crystal  symmetry  theory  result
Y$_2$Rh$_5$Zn$_2$In  No. 127  r²SCAN  (ρλ)_max (worst transport axis) 22.8 ×10⁻¹⁶ Ω m²
Zr$_3$Cu  No. 44  r²SCAN  (ρλ)_max (worst transport axis) 20.4 ×10⁻¹⁶ Ω m²
HfNbGa$_6$  No. 123  r²SCAN  (ρλ)_max (worst transport axis) 35.2 ×10⁻¹⁶ Ω m²
Ta3Se4S2  P3m1  r2SCAN+rVV10  (ρλ)_max (worst transport axis) 110 ×10⁻¹⁶ Ω m²; current spin polarization 16 %
Zr$_6$C$_5$  No. 12  r²SCAN  (ρλ)_max (worst transport axis) 30.6 ×10⁻¹⁶ Ω m²
La4BiSbTe2  P2/m  r2SCAN+rVV10  (ρλ)_max (worst transport axis) 24.8 ×10⁻¹⁶ Ω m²
Ba2SrGe2  Immm  r²SCAN  (ρλ)_max (worst transport axis) 327 ×10⁻¹⁶ Ω m²
Ba$_2$Mg$_6$Ga$_3$  No. 189  r²SCAN  (ρλ)_max (worst transport axis) 39.0 ×10⁻¹⁶ Ω m²
V$_3$WMo  No. 12  r²SCAN  (ρλ)_max (worst transport axis) 7.98 ×10⁻¹⁶ Ω m²
Sc$_5$NiIr$_4$  No. 123  r²SCAN  (ρλ)_max (worst transport axis) 21.2 ×10⁻¹⁶ Ω m²
orthorhombic TbIr₂B₂  Fddd, #70  r²SCAN  (ρλ)_max (worst transport axis) 20.5 ×10⁻¹⁶ Ω m²
LiYb3Cd2  P-3m1  r²SCAN  (ρλ)_max (worst transport axis) 16.2 ×10⁻¹⁶ Ω m²
TaO$_2$ (tantalum(IV) oxide)  No. 141  r²SCAN  (ρλ)_max (worst transport axis) 65.4 ×10⁻¹⁶ Ω m²
Sr3Ag2In9  Immm  r²SCAN  (ρλ)_max (worst transport axis) 54.7 ×10⁻¹⁶ Ω m²
BaSrMg$_2$Ge$_2$  No. 99  r²SCAN  (ρλ)_max (worst transport axis) 658 ×10⁻¹⁶ Ω m²
Sc$_2$CuAl  No. 38  r²SCAN  (ρλ)_max (worst transport axis) 25.2 ×10⁻¹⁶ Ω m²; current spin polarization -9 %
LiErGe  No. 189  r²SCAN  (ρλ)_max (worst transport axis) 397 ×10⁻¹⁶ Ω m²
La$_2$ScGe$_2$  No. 71  r²SCAN  (ρλ)_max (worst transport axis) 83.2 ×10⁻¹⁶ Ω m²
Sc$_6$SbAs$_2$Te$_3$  No. 12  r²SCAN  (ρλ)_max (worst transport axis) 49.7 ×10⁻¹⁶ Ω m²
hcp scandium  -  r²SCAN  (ρλ)_max (worst transport axis) 21.9 ×10⁻¹⁶ Ω m²; current spin polarization 4 %
Zr$_2$Ni$_2$Si$_3$  No. 63  r²SCAN  (ρλ)_max (worst transport axis) 66.8 ×10⁻¹⁶ Ω m²
BaY$_4$Ag$_5$  No. 123  r²SCAN  (ρλ)_max (worst transport axis) 28.8 ×10⁻¹⁶ Ω m²
ScMg$_3$Pd$_{12}$  No. 123  r²SCAN  (ρλ)_max (worst transport axis) 14.0 ×10⁻¹⁶ Ω m²
TiTaInC  P-6m2  r²SCAN  (ρλ)_max (worst transport axis) 30.3 ×10⁻¹⁶ Ω m²